First-principles data

According to PBEsol, Cs2GeCl6 (Fm-3m) has a unit-cell volume (36 atoms) of 1063 Å³.